DFT results

At the SevenNet-l3i5 (machine-learned potential) level, Zr3Pd3GeSi2 [Imm2, no. 44] shows a volume of the conventional unit cell (18 atoms) of 346.3 Å³. At the DFT (PBEsol) level, Ca4BaTe5 [I4/mmm] shows a volume of the conventional unit cell of 672.1 Å³ and a number of formula units Z of 2. According to DFT (PBE), La4AgHgCu2Sb8 [I-42m, no. 121] has a volume of the conventional unit cell (32 atoms) of 844.6 Å³. According to DFT (r2SCAN), Rh3Zn [Pmmm, no. 47] has a volume of the conventional unit cell of 54.57 Å³ and a number of atoms in the cell of 4.